DFT results

NbRhZn (space group No. 189) by r2SCAN → energy above hull 45 meV/atom, cohesive energy 4.87 eV/atom, states at Fermi level 0.82 per eV per atom, unenhanced Sommerfeld coefficient 5.82 mJ/(mol K²), density 9.63 g/cm³
Fe2CoSi (space group Pmmm) by r2SCAN → energy above hull 76 meV/atom, cohesive energy 4.93 eV/atom, states at Fermi level 0.54 per eV per atom, unenhanced Sommerfeld coefficient 5.04 mJ/(mol K²), density 7.52 g/cm³
ZrNb2Fe9 (space group No. 166) by r2SCAN → energy above hull 31 meV/atom, cohesive energy 5.08 eV/atom, states at Fermi level 0.65 per eV per atom, unenhanced Sommerfeld coefficient 18.4 mJ/(mol K²), density 7.92 g/cm³
Pt5Ga3 (space group No. 65) by r2SCAN → energy above hull 23 meV/atom, cohesive energy 5.20 eV/atom, states at Fermi level 0.31 per eV per atom, unenhanced Sommerfeld coefficient 5.92 mJ/(mol K²), density 16.54 g/cm³, formation energy with spin-orbit coupling -0.549 eV/atom
Ca3Zn2Ge2 (space group No. 12) by r2SCAN → energy above hull 65 meV/atom, cohesive energy 2.97 eV/atom, states at Fermi level 0.36 per eV per atom, unenhanced Sommerfeld coefficient 6.02 mJ/(mol K²), density 4.04 g/cm³
Pt3Ga7 (space group No. 229) by r2SCAN → energy above hull 9 meV/atom, cohesive energy 4.25 eV/atom, states at Fermi level 0.23 per eV per atom, unenhanced Sommerfeld coefficient 5.5 mJ/(mol K²), density 10.47 g/cm³, formation energy with spin-orbit coupling -0.546 eV/atom
Nb6RuIr (space group No. 200) by r2SCAN → energy above hull 0.0 meV/atom, cohesive energy 6.87 eV/atom, states at Fermi level 0.53 per eV per atom, unenhanced Sommerfeld coefficient 9.92 mJ/(mol K²), density 10.37 g/cm³, formation energy with spin-orbit coupling -0.376 eV/atom
PdPS4 (space group No. 2) by r2SCAN+rVV10 → energy above hull 118 meV/atom, cohesive energy 3.58 eV/atom, states at Fermi level 0.57 per eV per atom, unenhanced Sommerfeld coefficient 8.04 mJ/(mol K²), density 3.09 g/cm³
EuNiOSe (space group No. 129) by r2SCAN → energy above hull 26 meV/atom, cohesive energy 4.87 eV/atom, states at Fermi level 0.80 per eV per atom, unenhanced Sommerfeld coefficient 7.48 mJ/(mol K²), density 7.43 g/cm³
Ti2FeIn (space group No. 123) by r2SCAN → energy above hull 20 meV/atom, cohesive energy 4.33 eV/atom, states at Fermi level 0.57 per eV per atom, unenhanced Sommerfeld coefficient 5.40 mJ/(mol K²), density 6.72 g/cm³
MgCrIr4Ga2 (space group P4/mmm) by r2SCAN → energy above hull 0.0 meV/atom, cohesive energy 5.40 eV/atom, states at Fermi level 0.21 per eV per atom, unenhanced Sommerfeld coefficient 4.00 mJ/(mol K²), density 14.74 g/cm³, formation energy with spin-orbit coupling -0.457 eV/atom
RhIr2O6 (space group No. 150) by r2SCAN → energy above hull 93 meV/atom, cohesive energy 4.96 eV/atom, states at Fermi level 0.48 per eV per atom, unenhanced Sommerfeld coefficient 10.17 mJ/(mol K²), density 10.38 g/cm³, formation energy with spin-orbit coupling -0.905 eV/atom
ZrPtAuZn (space group No. 216) by r2SCAN → energy above hull 81 meV/atom, cohesive energy 4.75 eV/atom, states at Fermi level 0.50 per eV per atom, unenhanced Sommerfeld coefficient 4.72 mJ/(mol K²), density 13.26 g/cm³, formation energy with spin-orbit coupling -0.684 eV/atom
TiTaTe4 (space group P-3m1) by r2SCAN+rVV10 → energy above hull 19 meV/atom, cohesive energy 4.49 eV/atom, states at Fermi level 0.60 per eV per atom, unenhanced Sommerfeld coefficient 8.52 mJ/(mol K²), density 7.49 g/cm³, formation energy with spin-orbit coupling -0.606 eV/atom
Mg3NiPd2In3 (space group No. 189) by r2SCAN → energy above hull 13 meV/atom, cohesive energy 3.22 eV/atom, states at Fermi level 0.35 per eV per atom, unenhanced Sommerfeld coefficient 7.38 mJ/(mol K²), density 7.06 g/cm³
YCu4Zn8 (space group No. 139) by r2SCAN → energy above hull 14 meV/atom, cohesive energy 2.65 eV/atom, states at Fermi level 0.41 per eV per atom, unenhanced Sommerfeld coefficient 12.6 mJ/(mol K²), density 7.78 g/cm³